First-principles data

r2SCAN+U+rVV10 gives Cl6 Re1 V1 (space group P-31c, No. 163) a largest atom-resolved magnetic moment of 2.36 Bohr magnetons, a μ0M of 0.00 T and a FM stabilisation energy against the most favourable competing order of -69 meV per magnetic atom.

r2SCAN meta-GGA predicts that Co2 Fe2 Ir3 Rh1 (space group P-6m2, No. 187) has a largest atom-resolved magnetic moment of 3.00 Bohr magnetons, a μ0M of 0.00 T, an absolute DOS spin polarization at EF of 0.0 % and a FM stabilisation energy against the most favourable competing order of -55 meV per magnetic atom.

r2SCAN meta-GGA gives CaNi4Mn3O12 (space group Im-3) a largest atom-resolved magnetic moment of 3.25 Bohr magnetons, a μ0M of 0.93 T, an absolute DOS spin polarization at EF of 100 % and a FM stabilisation energy against the most favourable competing order of 4 meV per magnetic atom.

r2SCAN meta-GGA gives Cu2 Li1 O4 Y1 (space group P4/mmm, No. 123) a largest atom-resolved magnetic moment of 0.48 Bohr magnetons, a μ0M of 0.00 T and a FM stabilisation energy against the most favourable competing order of -42 meV per magnetic atom.